DFT results

Q: What does r²SCAN give for monoclinic barium scandium neptunium oxide Ba₃ScNp₂O₉ (Cm)?
A: The valence-band effective DOS at 300 K is 6e+20 per cm³, the valence-band separation Ev1 − Ev2 within the VBM spin channel is 0.01 eV and the energy spacing ΔE between the α- and β-spin valence-band tops is 0.29 eV.

Q: What does r2SCAN+U+rVV10 give for monoclinic thallium manganese uranium chloride Tl₂MnUCl₈ (P2/m)?
A: The valence-band effective DOS at 300 K is 4.4e+20 per cm³, the valence-band separation Ev1 − Ev2 within the VBM spin channel is 0.06 eV and the energy spacing ΔE between the α- and β-spin valence-band tops is 1.00 eV.

Task: estimate the r²SCAN result for SrCuCr2O8 (P-1).
Answer: valence-band effective DOS at 300 K 2.3e+20 per cm³, valence-band separation Ev1 − Ev2 within the VBM spin channel 0.82 eV and energy spacing ΔE between the α- and β-spin valence-band tops 0.37 eV

Task: estimate the r2SCAN+U result for CoCr2Ti3(PO4)6 (P1).
Answer: valence-band effective DOS at 300 K 5.6e+20 per cm³, valence-band separation Ev1 − Ev2 within the VBM spin channel 0.52 eV and energy spacing ΔE between the α- and β-spin valence-band tops 1.14 eV